Computed values

We ran r2SCAN+rVV10 on a film of rhombohedral Bi(011̄2) on cubic BaZrO₃(100) (remark: this method failed a lab check: work of separation) and found that its separation work is 0.511 J m⁻².
When MgIrNbO₆ (P4₂nm) is calculated with r²SCAN, the average electron effective mass is 5.70 m0.
When LaPt6B2 (P6/mmm) is calculated with r²SCAN, the formation energy per atom is -0.76 eV/atom.
We ran HSE06 on EuGd₂Te₄ (P2/m) and found that its calculated bandgap is 0.58 eV.
We ran HSE06+SOC on BiTeCl (bismuth tellurochloride) (P6₃mc) and found that its ratio of electrical conductivity to relaxation time at 600 K without doping is 0.0018 ×10¹⁸ per Ω m s and its ratio of electrical conductivity to relaxation time at 900 K without doping is 0.038 ×10¹⁸ per Ω m s.
We ran r²SCAN on La₃Au₄Sn₂ (C2/m) and found that its imaginary part of the interband dielectric function at 0.5 eV is 30, its imaginary part of the interband dielectric function at 0.75 eV is 41, its imaginary part of the interband dielectric function at 1 eV is 36, its imaginary part of the interband dielectric function at 1.25 eV is 30, its imaginary part of the interband dielectric function at 1.5 eV is 24 and its imaginary part of the interband dielectric function at 2 eV is 18.
When FeB (iron monoboride) (Cmcm) (under uniaxial strain of +1.5% in the [010] direction) is calculated with TPSS (remark: doubtful), the E_strain is 1.907 meV atom⁻¹ and the axial stress under uniaxial loading (tensile positive) is 5.418 GPa.
When YRuPdSi₂ (I4̄m2) is calculated with r²SCAN, the imaginary part of the interband dielectric function at 0.5 eV is 43, the imaginary part of the interband dielectric function at 0.75 eV is 36, the imaginary part of the interband dielectric function at 1 eV is 34, the imaginary part of the interband dielectric function at 1.25 eV is 26, the imaginary part of the interband dielectric function at 1.5 eV is 24 and the imaginary part of the interband dielectric function at 2 eV is 19.
When Ca2YPaSb4 (P2/m) is calculated with r2SCAN+rVV10 shifted to the HSE06 gap, the calculated absorption onset relative to the band gap is 0.26 eV, the direct absorption edge (α = 10 μm⁻¹) is 1.16 eV, the absorption coefficient at 589 nm from direct transitions is 45 per μm and the ideal PCE at 0.5 μm absorber thickness (direct transitions only) is 8.9 %.
When Fe2PtCu (P4/mmm) is calculated with r²SCAN, the N(E_F) including spin-orbit coupling is 0.54 per eV per atom and the E_coh (SOC) is 4.72 eV/atom.
When FeNi₉Ga₂ (P4/mmm) is calculated with r²SCAN, the density of states at the Fermi level is 0.46 per eV per atom.
We ran r2SCAN+rVV10 on Rb2LaPuSe4 (P2/m) and found that its m*_DOS (electrons) is 7.2 m0, its electron effective density of states (Nc) at 300 K is 4.9e+20 cm^-3, its gap to the next-higher conduction band in the same spin channel is 0.00 eV, its absolute energy difference between the majority- and minority-spin conduction band edges is 0.81 eV, its m_h* is 13 m0 and its density of states effective mass of holes is 4.6 m0.
We ran HSE06 on K5O2Cl2 (C2/m) and found that its calculated band gap in one spin channel is 4.43 eV.
When LuPd₃Au (P1) (P1 ordering, 39% unlike pairs) is calculated with HSE06 (remark: doubtful: it includes the strain energy of another functional's geometry), the energy relative to the ordered Cm structure is 7.669 meV atom⁻¹.
We ran r²SCAN on CaSc₂Ni₉ (R3̄m) and found that its relative change in magnetic moment per unit volumetric strain, (dM/M)/(dV/V) is 1.82 and its B is 151 GPa.
We ran PET-MAD-S 1.6 (machine-learned potential) on Ba₃Ag₂Bi₄ (C2/m) and found that its bulk modulus B is 34 GPa.
We ran PET-MAD-S 1.6 (machine-learned potential) on NaAlTe2 (I-42d) and found that its volume per atom is 33.8 Å3/atom.
We ran r²SCAN on YS₂ (yttrium disulfide) (C2/m) and found that its formation energy per atom is -2.00 eV/atom.
We ran r²SCAN on Ir/GaAs(110) and found that its interfacial energy γ is 1.02 J m⁻².
We ran r²SCAN on Ti4Fe5Al (P4/mmm) and found that its lightness (L*) is 81, its CIELAB a* is -1, its b* coordinate in CIELAB colour space is -1 and its CIELAB chroma is 1.
When Ta₇Co₆ mu phase is calculated with r²SCAN, the one-dimensional r.m.s. amplitude of vibration of tantalum atoms at 0 K is 0.029 Å and the one-dimensional r.m.s. amplitude of vibration of cobalt atoms at 0 K is 0.039 Å.
We ran r²SCAN on Na₂In₂B₂P₄O₁₆(OH)₂ (P2₁/c) and found that its V_zz at the B nucleus is 0.34 ×10²¹ V/m², its η of the EFG at B is 0.41, its B quadrupolar coupling constant C_Q (absolute value) is 0.337 MHz and its highest pure quadrupole resonance frequency of boron is 0.173 MHz.
When Pbcn Mo2C(101) on R-3m GaGeTe(0001) is calculated with r2SCAN+rVV10 (remark: this method failed a lab check: work of separation), the separation work is 1.58 J m⁻².
We ran r²SCAN on CuGa₅S₈ (P4̄2m) (at 300 kelvin) and found that its 50% thermal conductivity accumulation frequency at 100 nm grain size is 62 cm⁻¹ and its 90% thermal conductivity accumulation frequency at 100 nm grain size is 119 cm⁻¹.
We ran PET-OMat-S (machine-learned potential) on Ni₃Sn₂Sb (Cmcm) and found that its G_H is 45.61 GPa, its VRH-averaged elastic modulus E is 120.7 GPa, its polycrystalline Poisson's ratio ν (Hill average) is 0.323, its longitudinal sound velocity v_l (polycrystalline) is 4.526 km s⁻¹, its isotropic aggregate V_S is 2.314 km s⁻¹ and its Debye temperature from elastic constants is 297.9 K.
When ZrCr₅P₃ (P2₁/m) is calculated with r²SCAN, the elastic stiffness C11 is 239 GPa, the elastic stiffness C12 is 87.4 GPa, the elastic stiffness C13 is 58.8 GPa, the elastic stiffness C22 is 228 GPa, the elastic stiffness C23 is 86.9 GPa and the elastic stiffness C33 is 303 GPa.
We ran r²SCAN on CoGa₅ (I4/mcm) and found that its density of states at the Fermi level is 0.28 per eV per atom.
We ran r²SCAN on Sr2Pd9Sn4 (P-3m1) and found that its N_4d(E_F) of Sr in states/(eV·Sr atom) is 0.37, its N_4d(E_F) of Pd in states/(eV·Pd atom) is 0.28, its N_5s(E_F) of Sn in states/(eV·Sn atom) is 0.061 and its N_5p(E_F) of Sn in states/(eV·Sn atom) is 0.52.
We ran r²SCAN on Ti₂CuAl₂ (I4mm) and found that its lattice constant a is 2.845 Å, its c is 18.50 Å, its theoretical density is 4.732 g/cc, its mean nearest-neighbour distance is 2.673 Å and its mean bond length at the Cu site for 12-fold coordination is 2.692 Å.
We ran r²SCAN on BaTa₂As₂O₁₁ (R3̄m) (+2.4% biaxial strain parallel to (112̄0)) (remark: doubtful: two programs disagree under PBEsol) and found that its d_min(O–first shell) is 1.653 Å.
When LuInNb₂O₈ (Cm) is calculated with rev-vdW-DF2 (remark: doubtful: it includes the strain energy of another functional's geometry), the formation energy per atom is -2.73 eV/atom.
When K2Na2PoSe (P4/nmm) is calculated with HSE06 (remark: without LO-TO splitting), the top zone-centre optical mode is 205 cm⁻¹.